DFT results

Q: What does r2SCAN+U give for PuCaNaBr6 (space group P-31c, No. 163)?
A: The avg. Bader charge (Na) is 0.89 e, the avg. Bader charge (Ca) is 1.57 e, the avg. Bader charge (Pu) is 1.96 e and the avg. Bader charge (Br) is -0.74 e.

Task: estimate the r2SCAN result for ThCr2Si2-type Ir2SmSi2.
Answer: sum of the elastic compliance constants s11 and s12 at 0 K 2.50 1/TPa, compliance coefficient S13 (0 K) -0.88 1/TPa and compliance coefficient S33 (0 K) 4.17 1/TPa

Q: What does r2SCAN+SOC give for B substituting for Ge (site 4 of 4) in Sn5Ge7 (space group P-4m2) (1 in 14)?
A: The DOS near EF (about ±0.4 eV) is 0.127 states/eV per atom.

Task: estimate the r2SCAN result for CuPdRu2Sc4 (space group R-3m, No. 166).
Answer: real dielectric function ε1(633 nm) -4.4 and Im(ε) at 633 nm 12

Task: estimate the r2SCAN result for MoY2O6 (space group I4_1/acd, No. 142) (at a temperature of 300 K).
Answer: lattice heat conductivity 2.5 W/m-K, κ_lat without phonon-isotope scattering 2.5 W/m-K, lattice thermal conductivity of a polycrystal with 100 nm grains 2.4 W/m-K, thermal diffusivity α (lattice only) 1.0 mm²/s, volumetric heat capacity at constant volume 2.45 MJ/(m³ K) and anharmonic phonon linewidth as a percentage of phonon frequency (weighted by heat capacity) 4.2

Q: What does BEEF-vdW give for NbGe (space group Immm, No. 71)?
A: The DOS near EF (about ±0.2 eV) is 0.301 states/eV per atom and the Fermi velocity averaged over the Fermi surface is 3.271 10⁵ m/s.

Q: What does r2SCAN+rVV10 give for manganese dissolved at low concentration in Bi8Se9 (space group R-3m, No. 166) (remark: it replaces Bi; with a chemical potential of 0.0 eV for the replaced atom)?
A: The ΔH_sol (elemental solute reference) is -0.94 eV.

Task: estimate the r2SCAN result for CeRh2Si (space group Cmcm).
Answer: second-order elastic constant C44 48.4 GPa, second-order elastic constant C55 84.5 GPa and second-order elastic constant C66 36.1 GPa